Calculated properties

According to r2SCAN, Rb₂EuP₂O₇ [C2/c, No. 15] has a ΔE$_{hull}$ of 0.0 meV per atom, a cohesive energy E$_{c}$ of 5.22 eV per atom and a crystal density of 4.23 g/cc.
At the HSE06 level, NaAc2PtO6 [P21/c] shows a calculated minimum direct band gap of 0.99 eV.